Computed values

Within r2SCAN meta-GGA, Ca$_{4}$PdO$_{6}$ (#167) (calculated at 300 K) is found to have a 50% thermal conductivity accumulation frequency of 85 cm-1 and a 90% thermal conductivity accumulation frequency of 264 cm-1.
SrCo$_{6}$O$_{11}$ (#194) (calculated at 600 K) was studied in r2SCAN+U, where its 50% thermal conductivity accumulation frequency equals 86 cm-1 and its 90% thermal conductivity accumulation frequency equals 331 cm-1.
haydeeite (Cu$_{3}$Mg(OH)$_{6}$Cl$_{2}$) (calculated at 300 K) was studied in r2SCAN+rVV10, where its 50% thermal conductivity accumulation frequency equals 59 cm-1 and its 90% thermal conductivity accumulation frequency equals 143 cm-1.
CsLaS$_{2}$ (#166) (calculated at 300 K) was studied in r2SCAN+rVV10, where its 50% thermal conductivity accumulation frequency equals 50 cm-1 and its 90% thermal conductivity accumulation frequency equals 111 cm-1.
Within r2SCAN+U, chromous orthosilicate (#70) (calculated at 300 K) is found to have a 50% thermal conductivity accumulation frequency of 88 cm-1 and a 90% thermal conductivity accumulation frequency of 208 cm-1.
Ga$_{2}$TeSe$_{4}$ (#87) (calculated at 300 K) was studied in r2SCAN+rVV10, where its 50% thermal conductivity accumulation frequency equals 40 cm-1 and its 90% thermal conductivity accumulation frequency equals 104 cm-1.
layered lithium cobalt dioxide (#166) (calculated at 600 K) was studied in r2SCAN+U, where its 50% thermal conductivity accumulation frequency equals 198 cm-1 and its 90% thermal conductivity accumulation frequency equals 335 cm-1.
Sr$_{3}$ScP$_{3}$ (#62) (calculated at 300 K) was studied in r2SCAN+rVV10, where its 50% thermal conductivity accumulation frequency equals 48 cm-1 and its 90% thermal conductivity accumulation frequency equals 135 cm-1.
Within r2SCAN meta-GGA, KCrSe2 (R-3m) (at 300 K) is found to have a 50% thermal conductivity accumulation frequency of 87 cm-1 and a 90% thermal conductivity accumulation frequency of 145 cm-1.
Within r2SCAN+U, Sr3Fe2O4Cl2 (I4/mmm) (at 600 K) is found to have a 50% thermal conductivity accumulation frequency of 87 cm-1 and a 90% thermal conductivity accumulation frequency of 361 cm-1.
AlB2-type titanium diboride (#191) (calculated at 600 K) was studied in r2SCAN meta-GGA, where its 50% thermal conductivity accumulation frequency equals 168 cm-1 and its 90% thermal conductivity accumulation frequency equals 604 cm-1.
FeTeS (Pmn21) (at 600 K) was studied in r2SCAN meta-GGA, where its 50% thermal conductivity accumulation frequency equals 80 cm-1 and its 90% thermal conductivity accumulation frequency equals 162 cm-1.
Cr2O5 (Pmmn) (at 300 K) was studied in r2SCAN+U+rVV10, where its 50% thermal conductivity accumulation frequency equals 78 cm-1 and its 90% thermal conductivity accumulation frequency equals 354 cm-1.
rock-salt BaTe (Fm-3m) (at 300 K) was studied in r2SCAN+rVV10, where its 50% thermal conductivity accumulation frequency equals 55 cm-1 and its 90% thermal conductivity accumulation frequency equals 88 cm-1.
Pr$_{2}$SnS$_{5}$ (#55) (calculated at 300 K) was studied in r2SCAN meta-GGA, where its 50% thermal conductivity accumulation frequency equals 61 cm-1 and its 90% thermal conductivity accumulation frequency equals 144 cm-1.
Within r2SCAN+U, CoPtRuO$_{6}$ (#163) (calculated at 300 K) is found to have a 50% thermal conductivity accumulation frequency of 74 cm-1 and a 90% thermal conductivity accumulation frequency of 178 cm-1.
Within r2SCAN+rVV10, Cd$_{4}$SeS$_{3}$ (#31) (calculated at 300 K) is found to have a 50% thermal conductivity accumulation frequency of 29 cm-1 and a 90% thermal conductivity accumulation frequency of 64 cm-1.
Within r2SCAN meta-GGA, Cu$_{2}$ZnSiTe$_{3}$S (#8) (calculated at 300 K) is found to have a 50% thermal conductivity accumulation frequency of 35 cm-1 and a 90% thermal conductivity accumulation frequency of 64 cm-1.
Cr$_{2}$VS$_{4}$ (#8) (calculated at 300 K) was studied in r2SCAN meta-GGA, where its 50% thermal conductivity accumulation frequency equals 78 cm-1 and its 90% thermal conductivity accumulation frequency equals 156 cm-1.
magnesium selenate (#62) (calculated at 300 K) was studied in r2SCAN meta-GGA, where its 50% thermal conductivity accumulation frequency equals 69 cm-1 and its 90% thermal conductivity accumulation frequency equals 233 cm-1.
Zn$_{2}$SiSe$_{4}$ (#121) (calculated at 300 K) was studied in r2SCAN meta-GGA, where its 50% thermal conductivity accumulation frequency equals 40 cm-1 and its 90% thermal conductivity accumulation frequency equals 71 cm-1.
Mn3Nb6O11 (P-3m1) (at 300 K) was studied in r2SCAN+U, where its 50% thermal conductivity accumulation frequency equals 65 cm-1 and its 90% thermal conductivity accumulation frequency equals 183 cm-1.
In$_{2}$GeTe (#122) (calculated at 300 K) was studied in r2SCAN+rVV10, where its 50% thermal conductivity accumulation frequency equals 31 cm-1 and its 90% thermal conductivity accumulation frequency equals 73 cm-1.
Within r2SCAN+U, Ba$_{2}$Fe(BO$_{3}$)$_{2}$ (#2) (calculated at 300 K) is found to have a 50% thermal conductivity accumulation frequency of 50 cm-1 and a 90% thermal conductivity accumulation frequency of 224 cm-1.
Within r2SCAN+rVV10, dehydroxylated pyrophyllite (Al$_{2}$Si$_{4}$O$_{11}$) (calculated at 300 K) is found to have a 50% thermal conductivity accumulation frequency of 140 cm-1 and a 90% thermal conductivity accumulation frequency of 365 cm-1.
ZnInAlS4 (I-4) (at 600 K) was studied in r2SCAN meta-GGA, where its 50% thermal conductivity accumulation frequency equals 40 cm-1 and its 90% thermal conductivity accumulation frequency equals 72 cm-1.
SrB$_{2}$S$_{4}$ (#66) (calculated at 600 K) was studied in r2SCAN meta-GGA, where its 50% thermal conductivity accumulation frequency equals 128 cm-1 and its 90% thermal conductivity accumulation frequency equals 287 cm-1.
RbCrV$_{2}$O$_{7}$ (#13) (calculated at 300 K) was studied in r2SCAN+U, where its 50% thermal conductivity accumulation frequency equals 62 cm-1 and its 90% thermal conductivity accumulation frequency equals 304 cm-1.
NaMgSb (#129) (calculated at 300 K) was studied in r2SCAN+rVV10, where its 50% thermal conductivity accumulation frequency equals 45 cm-1 and its 90% thermal conductivity accumulation frequency equals 226 cm-1.
Within r2SCAN+rVV10, ScHBrCl (P63mc) (at 600 K) is found to have a 50% thermal conductivity accumulation frequency of 73 cm-1 and a 90% thermal conductivity accumulation frequency of 147 cm-1.
Lu$_{4}$Zr$_{3}$O$_{12}$ (#2) (calculated at 300 K) was studied in r2SCAN meta-GGA, where its 50% thermal conductivity accumulation frequency equals 53 cm-1 and its 90% thermal conductivity accumulation frequency equals 157 cm-1.
Ca(HF2)2 (Fddd) (at 300 K) was studied in r2SCAN meta-GGA, where its 50% thermal conductivity accumulation frequency equals 84 cm-1 and its 90% thermal conductivity accumulation frequency equals 228 cm-1.